DFT results

formula & method & work per unit area to separate the interface into two free surfaces [J/m2] & shortest film–substrate distance [Å] & interface dipole [eV] \\
\hline
Li$_2$ZrF$_6$ (10$\bar{1}$0) (P$\bar{3}$1m)/AlF$_3$ (10$\bar{1}$4) (R$\bar{3}$c) stack, lattice match 2 & r²SCAN+rVV10 & 0.845 & 1.72 & -4.12 \\
Pm-3m SrTiO3(100) on F-43m BN(100) & r²SCAN+rVV10 & 3.03 & 1.37 & -0.67 \\